Computed values

We ran r2SCAN+rVV10 on CsHgBr3 (space group C2/c) and found that its cell volume V is 2158 Å³ and its number of atoms in the cell is 60. We ran GGA-PBE on In2GaPSb2 (space group P3m1) and found that its conventional cell volume is 185.4 Å³, its number of atoms in the cell is 6 and its volume per atom is 30.89 Å³. When MgCu2Be3 (space group P6/mmm) is calculated with r²SCAN, the cell volume (6 atoms) is 67.98 Å³. When Ga3BiTe2 (space group I4/mmm) is calculated with AM05, the unit cell volume is 298.5 Å³ and the number of atoms in the cell is 12. We ran optPBE-vdW on PbCuF4 (space group C2/m) and found that its volume of the unit cell is 191.1 Å³, its number of atoms in the cell is 12 and its volume per atom is 15.93 Å³. We ran r2SCAN+D3(BJ) on ZrTaSn2Se8 (space group P2/m) and found that its volume of the conventional unit cell (12 atoms) is 308.3 Å³. When BaMgTe2 (space group Cm) is calculated with SevenNet-l3i5 (machine-learned potential), the unit cell volume is 278.4 Å³ and the number of atoms in the cell is 8. When antimony telluroiodide (SbTeI) (space group C2/m) is calculated with r2SCAN+rVV10, the unit cell volume is 428.3 Å³ and the number of formula units Z is 4. When MgPt2Al (space group P4/mmm) is calculated with r²SCAN, the unit cell volume is 59.77 Å³ and the number of atoms in the cell is 4. We ran r²SCAN on Fe2Pd5Pt2 (space group C2/m) and found that its unit-cell volume is 262.1 Å³, its number of formula units Z is 2 and its volume per atom is 14.56 Å³. When Ba2ScTaO6 (space group P4/mmm) is calculated with GGA-PBEsol, the cell volume (Z = 1) is 137.7 Å³. We ran BLYP on sinoite (disilicon dinitride oxide) and found that its unit cell volume is 247.4 Å³ and its number of formula units Z is 4.